1. intermetallic Ag2Ga6Al in R3: r2SCAN n(Ag 4d) per atom summed over filled states 9.7, normalized first moment of the occupied Ag 4d projected density of states about E_F -5.67 eV, n(Ga 4s) per atom summed over filled states 1.2, normalized first moment of the occupied Ga 4s projected density of states about E_F -5.76 eV, n(Ga 4p) per atom summed over filled states 2.0, normalized first moment of the occupied Ga 4p projected density of states about E_F -3.90 eV
2. KAsTeO6 in P312: r2SCAN average Bader volume of K 20.6 Å3, average Bader volume of As 6.0 Å3, average Bader volume of Te 8.8 Å3, average Bader volume of O 15.3 Å3